DFT results

Q: What does DFT-r2SCAN give for tetragonal La2Pd2Pt4Si (No. 139)?
A: The volume of the unit cell is 340.7 Å³ and the number of atoms in the cell is 18.

Task: estimate the DFT-PBEsol result for tetragonal LaAgMg5 (No. 123).
Answer: unit cell volume (Z = 1) 174.3 Å³ and volume per atom 24.90 Å³

Q: What does DFT-PBEsol give for hexagonal Sc6RhTe2 (No. 189)?
A: The conventional cell volume (Z = 1) is 191.8 Å³ and the volume per atom is 21.31 Å³.

Task: estimate the r2SCAN+rVV10 result for trigonal SbAsTe3 (No. 159).
Answer: volume of the conventional unit cell 2221 Å³ and number of atoms in the cell 70

Task: estimate the PET-MAD-S 1.6 (machine-learned potential) result for orthorhombic Ti5Au (No. 65).
Answer: cell volume 203.8 Å³ and number of atoms in the cell 12

Task: estimate the r2SCAN+rVV10 result for orthorhombic Hg5SSe3Te (No. 44).
Answer: unit cell volume 587.8 Å³ and number of formula units Z 2

Q: What does DFT-r2SCAN give for rhombohedral Ni3Be2Si2 (No. 166)?
A: The volume of the conventional unit cell (hexagonal axes) is 219.2 Å³ and the number of formula units Z is 3.

Q: What does optPBE-vdW give for YOI (R-3m)?
A: The cell volume V (hexagonal axes) is 437.2 Å³ and the number of atoms in the cell is 18.

Task: estimate the rev-vdW-DF2 result for trigonal Ge2SbAsSe5 (No. 156).
Answer: unit cell volume (Z = 1) 215.2 Å³

Task: estimate the DFT-PBEsol result for tetragonal AuAlS2 (No. 84).
Answer: conventional cell volume (Z = 2) 200.5 Å³ and volume per atom 25.06 Å³

Task: estimate the DFT-r2SCAN result for trigonal YZr3Al8 (No. 156).
Answer: unit cell volume 218.4 Å³, number of atoms in the cell 12 and volume per atom 18.20 Å³

Q: What does r2SCAN+rVV10 give for trigonal Al2TeO6 (No. 149)?
A: The unit cell volume is 85.59 Å³ and the number of atoms in the cell is 9.

Task: estimate the DFT-r2SCAN result for rhombohedral Cu3Au3Ga2 (No. 155).
Answer: cell volume V (hexagonal axes, Z = 3) 359.5 Å³

Q: What does DFT-HSE06 give for cubic Zn2Sn3O8 (No. 212)?
A: The unit cell volume (Z = 4) is 652.6 Å³.

Task: estimate the DFT-r2SCAN result for Be3PN (I212121).
Answer: unit cell volume 190.4 Å³ and number of formula units Z 4

Q: What does DFT-PBEsol give for Sr5Ca3Ni4 (P1)?
A: The volume of the unit cell is 379.7 Å³, the number of formula units Z is 1 and the volume per atom is 31.64 Å³.

Task: estimate the DFT-PBEsol result for PdNiGeSi (Pmm2).
Answer: unit-cell volume (4 atoms) 53.65 Å³

Task: estimate the DFT-r2SCAN result for rhombohedral B5NAs2Sb2 (No. 160).
Answer: volume of the unit cell (hexagonal axes) 423.1 Å³ and number of atoms in the cell 30

Q: What does PBE+D3(BJ) give for monoclinic Bi3AsSe6 (No. 8)?
A: The volume of the unit cell (Z = 2) is 537.0 Å³.

Task: estimate the DFT-PBEsol result for FeHf2Si2 (P4/mbm).
Answer: unit-cell volume (Z = 2) 151.9 Å³ and volume per atom 15.19 Å³

Task: estimate the PET-MAD-S 1.6 (machine-learned potential) result for hexagonal ScYO3 (No. 194).
Answer: cell volume V 140.6 Å³ and number of formula units Z 2

Task: estimate the DFT-r2SCAN result for cubic NaCaP (No. 216).
Answer: conventional cell volume (12 atoms) 308.8 Å³ and volume per atom 25.73 Å³

Task: estimate the DFT-r2SCAN result for monoclinic Ag3Au3In (No. 8).
Answer: cell volume (Z = 2) 252.8 Å³ and volume per atom 18.06 Å³

Q: What does DFT-r2SCAN give for monoclinic TaNb2W4Cr (No. 12)?
A: The unit cell volume (Z = 2) is 257.0 Å³ and the volume per atom is 16.06 Å³.